Computed values

compound	symmetry	theory	result
Y2Ni4ZnP3	P-4m2	r2SCAN	Bader volume averaged over Y sites 14.0 Å^3; Bader volume averaged over Ni sites 12.6 Å^3; Bader volume averaged over Zn sites 12.7 Å^3; Bader volume averaged over P sites 17.2 Å^3
YbGaGe	P63/mmc	r2SCAN	Bader volume averaged over Yb sites 17.0 Å^3; Bader volume averaged over Ga sites 19.8 Å^3; Bader volume averaged over Ge sites 26.2 Å^3
Sc8C3Se2	C2/m	r2SCAN	Bader volume averaged over Sc sites 14.7 Å^3; Bader volume averaged over C sites 20.8 Å^3; Bader volume averaged over Se sites 29.8 Å^3
FeCo5In4	P4/mmm	r2SCAN	Bader volume averaged over Fe sites 11.8 Å^3; Bader volume averaged over Co sites 13.4 Å^3; Bader volume averaged over In sites 16.1 Å^3
CaPdAu2	R-3m	r2SCAN	Bader volume averaged over Ca sites 14.2 Å^3; Bader volume averaged over Pd sites 19.9 Å^3; Bader volume averaged over Au sites 22.8 Å^3
MgTi2Rh3	P4/mmm	r2SCAN	Bader volume averaged over Mg sites 5.4 Å^3; Bader volume averaged over Ti sites 9.2 Å^3; Bader volume averaged over Rh sites 21.7 Å^3
Ba2Au4Zn3In	P-4m2	r2SCAN	Bader volume averaged over Ba sites 26.1 Å^3; Bader volume averaged over Au sites 28.1 Å^3; Bader volume averaged over Zn sites 16.4 Å^3; Bader volume averaged over In sites 22.1 Å^3
BiMnSnO6	Pc	r2SCAN+U	Bader volume averaged over Bi sites 12.7 Å^3; Bader volume averaged over Mn sites 7.9 Å^3; Bader volume averaged over Sn sites 10.0 Å^3; Bader volume averaged over O sites 13.0 Å^3